{"compound": "BaGePt3", "space_group": "#99", "method": "PBEsol with the coupling to phonons", "electronic heat capacity coefficient γ_el [mJ/(mol K²)]": 2.40}